DFT results

Mn2MoSe4 [P1, #1]
functional: DFT (r2SCAN)
K0: 32 GPa

Cd4Se3S [Pmn21]
functional: DFT (r2SCAN)
K0: 53 GPa

Cd4ZnSeTe4 [Cm]
functional: DFT-PBEsol
K0: 45 GPa

CaSiO3 [P21/m]
functional: DFT (r2SCAN)
K0: 96 GPa
measured: CaSiO3 (perovskite, Pm-3m): bulk modulus 246 GPa (from high-pressure compression data, K0' = 4, not quenchable)

Ca3N2 [P63/mmc]
functional: DFT-PBEsol
K0: 72 GPa

LiCaAs [Pnma, #62]
functional: DFT (r2SCAN)
K0: 46 GPa

Y2RePt3Si4 [P-4m2, #115]
functional: SevenNet-0 (machine-learned potential)
K0: 164 GPa

SrAu2Zn3 [P6/mmm, #191]
functional: DFT-PBEsol
K0: 85 GPa

Ti3BiTe [P4/nmm, #129]
functional: DFT (r2SCAN)
K0: 37 GPa

V4GaSnC2 [P-6m2]
functional: DFT (r2SCAN)
K0: 167 GPa

YGa2Ge2 [P-3m1, #164]
functional: DFT (r2SCAN)
K0: 73 GPa

CaTiAs [P4/nmm, #129]
functional: DFT (r2SCAN)
K0: 68 GPa

ScHCl [R-3m]
functional: r2SCAN+rVV10
K0: 41 GPa

Ti2MnB2 [Cmmm, #65]
functional: DFT-PBEsol
K0: 237 GPa

NaPr2IrO6 [P21/c]
functional: DFT (r2SCAN)
K0: 123 GPa

AgMg2AlSe4 [I-42m, #121]
functional: r2SCAN+rVV10
K0: 56 GPa

Pb7SnSe8 [Fm-3m, #225], at the lattice parameters of Pb7SnS8
functional: MACE-MPA-0 (machine-learned potential)
K0: 73 GPa

Li2In2SiS6 [Cc, #9]
functional: DFT (r2SCAN)
K0: 30 GPa

Ti8CO [Fm-3m, #225]
functional: HSEsol
K0: 175 GPa

BeHgZn2Te2Se2 [P1, #1]
functional: MACE-MPA-0 (machine-learned potential)
K0: 51 GPa

InAl11O17 [P63/mmc, #194]
functional: DFT (r2SCAN)
K0: 170 GPa

Tl2InN3O6 [C2]
functional: DFT (r2SCAN)
K0: 24 GPa

Mg2CuInSe4 [Cm]
functional: DFT-PBEsol
K0: 53 GPa

Zn3InAlO6 [R3m, #160]
functional: DFT (r2SCAN)
K0: 171 GPa